formula & method & remark & result \\
\hline
film of NiAl(110) on Ta-terminated aluminium diboride-type TaB$_{2}$(0001) & r²SCAN+rVV10 & - & work of separation 4.44 J/m²; work of adhesion (at most twice the metal's surface energy) 4.00 J/m²; contact angle 0 degrees; spacing 2.11 Å \\
GaAs(110)/Sr$_{3}$Sn$_{2}$O$_{7}$(100) stack, coincidence cell 2 & r²SCAN+rVV10 & - & work of separation 0.478 J/m²; shortest distance across 1.89 Å; interface dipole 2.07 eV \\
Ba$_{3}$Nb$_{2}$O$_{8}$(01-15)/CuRhO$_{2}$(10-11) stack & r²SCAN+rVV10 & - & work of separation 1.50 J/m²; shortest distance across 1.82 Å; interface dipole -0.83 eV \\
Cu3Au(111) on BaSO4(100) (baryte structure) & r²SCAN+rVV10 & this method failed a lab check: a work of adhesion's change between two substrates & work of separation 0.46 J/m²; work of adhesion (at most twice the metal's surface energy) 0.46 J/m²; contact angle 136 degrees \\
P-3m1 MgBr2(0001) on Fd-3m Ge(100), fit 2 & r²SCAN+rVV10 & - & work of separation 0.175 J/m²; shortest distance across 3.56 Å; interface dipole -0.509 eV \\
Cu$_{2}$CdGeSe$_{4}$(001)/Bi$_{2}$OS$_{2}$(001) stack & r²SCAN+rVV10 & - & work of separation 0.535 J/m²; shortest distance across 2.28 Å; interface dipole 0.563 eV \\
WP$_{2}$(010)/BiTaO$_{4}$(110) stack & r²SCAN+rVV10 & this method failed a lab check: work of separation & work of separation 1.25 J/m² \\
K$_{2}$PaF$_{7}$(001)/YTaO$_{4}$(11-1) stack & r²SCAN+rVV10 & - & work of separation 1.05 J/m²; shortest distance across 2.00 Å; interface dipole -0.14 eV \\
MnIr(110)/VNi$_{3}$(101) stack & r²SCAN+rVV10 & - & work of separation 5.25 J/m²; shortest distance across 2.24 Å; contact potential 0.0889 eV \\
Ir(111)/V$_{3}$Ge(110) stack, coincidence cell 2 & r²SCAN+rVV10 & - & work of separation 6.04 J/m²; shortest distance across 2.35 Å; contact potential 1.80 eV \\
I4/mmm In(110) on P4/nmm ZrSiS(001) & r²SCAN+rVV10 & - & work of separation 0.51 J/m²; shortest distance across 2.84 Å; contact potential -0.77 eV \\
MgAl$_{2}$Se$_{4}$(0001)/SrZrN$_{2}$(10-14) stack & r²SCAN+rVV10 & - & work of separation 0.386 J/m²; shortest distance across 3.22 Å; interface dipole 0.491 eV \\
MgBr$_{2}$(0001)/SnO$_{2}$(101) stack, coincidence cell 4 & r²SCAN+rVV10 & - & work of separation 0.239 J/m²; shortest distance across 3.05 Å; interface dipole -0.292 eV \\
LiZn(100)/ZrRh$_{3}$(100) stack & r²SCAN+rVV10 & - & work of separation 3.32 J/m²; shortest distance across 2.48 Å; contact potential -1.42 eV \\
F-43m InP(110) on P63/mmc AgAlO2(10-10) & r²SCAN+rVV10 & - & work of separation 0.691 J/m²; shortest distance across 2.25 Å; interface dipole 0.388 eV \\
Pm-3m NbIr3(111) on Pm-3m TmMg(111) & r²SCAN+rVV10 & - & work of separation 3.93 J/m²; shortest distance across 2.72 Å; contact potential 2.56 eV \\
TiO$_{2}$(110) [P4$_{2}$/mnm]/MgSe$_{2}$(110) stack, coincidence cell 2 & r²SCAN+rVV10 & - & work of separation 1.20 J/m²; shortest distance across 1.97 Å; interface dipole -0.0152 eV \\
R-3 CaPdF6(01-12) on Fm-3m SnTe(110) & r²SCAN+rVV10 & - & work of separation 1.68 J/m²; shortest distance across 2.00 Å; interface dipole 1.79 eV \\
WN(0001)/Al$_{4}$C$_{3}$(0001) stack & r²SCAN+rVV10 & this method failed a lab check: work of separation & work of separation 2.36 J/m² \\
GdTaO$_{4}$(010)/Zn$_{2}$V$_{2}$O$_{7}$(110) stack & r²SCAN+rVV10 & - & work of separation 1.69 J/m²; shortest distance across 2.03 Å; interface dipole -0.165 eV \\
Pmmn RuB2(110) on I4/mcm Mo2B(001) & r²SCAN+rVV10 & - & work of separation 5.17 J/m²; shortest distance across 2.17 Å; contact potential 0.229 eV \\
Pd(100)/AuSn(10-11) stack, coincidence cell 4 & r²SCAN+rVV10 & - & work of separation 3.30 J/m²; shortest distance across 2.52 Å; contact potential 0.754 eV \\
P-421m AgYTe2(100) on P21/c ZrO2(111) & r²SCAN+rVV10 & - & work of separation 0.625 J/m²; shortest distance across 2.11 Å; interface dipole 1.28 eV \\
Fmmm Rb2P3(111) on P-3m1 La2O2Se(01-11) & r²SCAN+rVV10 & - & work of separation 0.436 J/m²; shortest distance across 2.71 Å; interface dipole -0.853 eV \\